| crystal | symmetry | method | field gradient Vzz (Na) [×10²¹ V/m²] | field gradient's asymmetry (Na) | quadrupole coupling size (Na) [MHz] | highest NQR line (Na) [MHz] | field gradient Vzz (Sr) [×10²¹ V/m²] | field gradient's asymmetry (Sr) |
|---|---|---|---|---|---|---|---|---|
| monoclinic Na₂SrThBr₈ | #10 | r2SCAN+rVV10 | 0.56 | 0.25 | 1.40 | 0.709 | -8.19 | 0.41 |